* monoclinic hafnium(IV) oxide (P2$_{1}$/c, no. 14), complex formed by a vacancy on the oxygen sublattice and a hydrogen interstitial defect: PBE0 (remark: the atom fills the vacancy) E$_{bind}$ ($\mathrm{V_{O}}^{0}$ + $\mathrm{H_{i}}^{+}$ ⇌ ($\mathrm{V_{O}}$-$\mathrm{H_{i}}$)$^{+}$, positive means attraction) 2.89 eV
* alpha-quartz silicon(IV) oxide (P3$_{2}$21, no. 154), complex formed by gallium on the silicon site and sulfur on the oxygen site: DFT-HSE06 (remark: Ga_Si–S_O(+3) has rearranged away from the named sites; Ga_Si–S_O(+3) may not be converged; S_O(+2) may not be converged; the host may rearrange around S_O(+2)) E$_{bind}$ (E$_{F}$ at the VBM, positive means attraction) 4.65 eV